Calculated properties

Au₈In (space group C2/m) by PET-MAD-S 1.6 (machine-learned potential) → conventional cell volume (Z = 2) 327.4 Å³
CuAl2-type dimanganese boride by r2SCAN+rVV10 → conventional cell volume 109.0 Å³, number of atoms in the cell 12
cobalt orthovanadate (Co₃V₂O₈) (space group R3̄m) by r2SCAN+U → conventional cell volume (hexagonal axes) 430.2 Å³, number of atoms in the cell 39, volume per atom 11.03 Å³
Cr₃Ni (space group P4/mmm) by r²SCAN → conventional cell volume (4 atoms) 50.52 Å³
CaCu3Si3GeO12 (space group R-3) by MACE-MPA-0 (machine-learned potential) → conventional cell volume (hexagonal axes, Z = 3) 541.2 Å³
Ti₃P (space group I4̄) by r²SCAN → conventional cell volume (Z = 8) 491.3 Å³, volume per atom 15.35 Å³
niobium disilicide (NbSi₂) (space group Cmcm) by PET-OMat-S (machine-learned potential) → conventional cell volume 181.3 Å³, number of formula units Z 4
Pt6Cu5Al (space group Cmmm) by MACE-MPA-0 (machine-learned potential) → conventional cell volume (Z = 2) 334.2 Å³
HfPb₂SiO₈ (space group I4̄m2) by LDA → conventional cell volume (Z = 2) 300.9 Å³
Sr₇Ag₇CuHg(AsO₄)₈ (space group Cm) by r2SCANh → conventional cell volume 1636 Å³, number of formula units Z 2
VRh₂Sn (space group I4/mmm) by PET-OMat-S (machine-learned potential) → conventional cell volume (Z = 2) 123.4 Å³
Li₂Be₅H₁₂ (space group C2) by PBE → conventional cell volume (38 atoms) 319.6 Å³, volume per atom 8.410 Å³